formula  symmetry  functional  maximum magnetic moment on an individual atom [μ_B]  magnetization [T]  lowest energy among non-FM spin configurations, referenced to FM [meV per magnetic atom]
FeMgGe2O6  C2/c, No. 15  r²SCAN+U  3.46  0.00  -2